Q: What does r²SCAN give for the CaCu3Ru4O12(211) surface in Im-3 (top layer O, then CuRu (out of CaCuRu2) and O)?
A: The E_vac − EF is 4.97 eV.

Task: estimate the r²SCAN result for Zn3(AsO4)2 in C2/c.
Answer: C11 83.5 GPa, C12 35.1 GPa, C13 6.9 GPa, C22 104 GPa, C23 26.0 GPa and C33 14.1 GPa

Q: What does r²SCAN give for BaPt4As6 in C2/c?
A: The optical permittivity ε_opt is 19.9, the ionic contribution to the dielectric constant is 4.85, the index of refraction (n) is 4.46, the birefringence δ is 0.120, the normal-incidence reflectivity from ε∞ is 0.402 and the electronic contribution to the polarizability is 45.6 Å³ per formula unit.

Task: estimate the r²SCAN result for Li4SnRuO6 in C2.
Answer: mean Ru spin magnetic moment including the spin polarization it induces 1.99 μ_B

Q: What does HSE06+D3(BJ) give for C5H4N2O3S2 in P-1 (biaxial ε∥ = -2.4%, (001) plane)?
A: The calculated energy gap is 3.03 eV.

Q: What does HSE give for the PdNi4(110) surface in I4/m (film 12.0 angstroms in thickness)?
A: The net magnetic moment μ is 0.77 μB per atom.

Task: estimate the r²SCAN result for the neutral V_{Ge} defect (site 1 of 2) in Al2Ge2O7 in P21/m (supercell size: 44 atoms) (remark: doubtful).
Answer: total spin magnetic moment of the cell 0.000 μ_B

Q: What does r²SCAN give for LiCr5As6 in Pnnm?
A: The net magnetic moment μ is 0.00 μB per atom.